{"formula": "dirubidium chromium tetrachloride", "sg": "I4/mmm", "xc": "r2SCAN+U", "remark": "the magnetic order is undecided", "net magnetic moment per formula unit [μB]": 4.00}
{"formula": "TlGeSe3", "sg": "P1", "xc": "r²SCAN", "net moment [μB/formula unit]": 0.00}
{"formula": "CaMoF6", "sg": "P4_2/nnm", "xc": "r2SCAN+U", "remark": "the magnetic order is undecided", "net magnetic moment [μB per formula unit]": 0.00}
{"formula": "CaBi2O6", "sg": "P4_2/mnm", "xc": "r²SCAN", "total spin moment [μB per formula unit]": 0.00}
{"formula": "PtV2Te6", "sg": "C2/m", "xc": "r2SCAN+rVV10", "net magnetic moment per formula unit [μB]": 0.00}
{"formula": "SrGa2GeN4", "sg": "P3_1", "xc": "r²SCAN", "total magnetic moment [μB per formula unit]": 0.00}
{"formula": "Zn2Au2O3", "sg": "P-1", "xc": "r²SCAN", "net moment per formula unit [μB]": 0.00}
{"formula": "HfTi2Li3", "sg": "P4/mmm", "xc": "r²SCAN", "remark": "another spin order may be lower", "net moment [μB per formula unit]": 1.98}
{"formula": "H4NiO2F2", "sg": "C2/m", "xc": "LAK", "remark": "another spin order may be lower", "magnetic moment per formula unit [μB]": 2.00}
{"formula": "Ba5Sc2NbO9Br2", "sg": "P4mm", "xc": "r2SCAN+rVV10", "remark": "the magnetic order is undecided", "magnetic moment per formula unit [μB]": 0.99}
{"formula": "Cu2Te3", "sg": "C2/m", "xc": "HSE", "net moment [μB per formula unit]": 0.00}
{"formula": "Tl2Sb2TeSe3", "sg": "Cm", "xc": "r²SCAN", "magnetic moment [μB per formula unit]": 0.00}
{"formula": "Cs3K9O4I4", "sg": "P4/mmm", "xc": "r2SCAN+rVV10", "magnetic moment [μB/formula unit]": 0.00}
{"formula": "Na3Cu3N2", "sg": "R32", "xc": "r²SCAN", "total magnetic moment [μB/formula unit]": 0.00}
{"formula": "Mn2Be3Ge", "sg": "P6_3/mmc", "xc": "r²SCAN", "total spin moment per formula unit [μB]": 0.00}
{"formula": "Y5Sb3", "sg": "P6_3/mcm", "xc": "r²SCAN", "remark": "the magnetic order is undecided", "magnetic moment per formula unit [μB]": 1.26}
{"formula": "SrNi2", "sg": "Fd-3m", "xc": "r²SCAN", "magnetic moment [μB/formula unit]": 0.2}
{"formula": "Li3Hg", "sg": "P6/mmm", "xc": "r²SCAN", "magnetic moment [μB/formula unit]": 0.2}
{"formula": "Fe2PtNi9", "sg": "P4/mmm", "xc": "v2-sregTM", "remark": "another spin order may be lower", "total spin moment per formula unit [μB]": 11.94}
{"formula": "FeNiB2", "sg": "Amm2", "xc": "GGA-PBEsol", "remark": "other calculations of this phase find no net moment", "net magnetic moment [μB/formula unit]": 0.91}
{"formula": "full-Heusler Ru2MnSi", "xc": "r2SCAN+D3", "remark": "in its own antiferromagnetic order", "total magnetic moment [μB/formula unit]": 0.00}
{"formula": "åkermanite-type Ba2MnGe2O7", "xc": "HSE", "total magnetic moment [μB/formula unit]": 0.00}
{"formula": "K2FeO4", "sg": "Pnma", "xc": "r2SCAN+U", "remark": "the magnetic order is undecided", "magnetic moment [μB/formula unit]": 0.00}
{"formula": "K2LiNpS4", "sg": "P2/m", "xc": "r²SCAN", "net magnetic moment [μB per formula unit]": 0.00}